* Th2N2ClF (R3m): PBEsol (remark: doubtful: the cell and its end members may not have kept one structure) energy of mixing from ThNF and ThNCl in the R-3m structure 17.11 meV/atom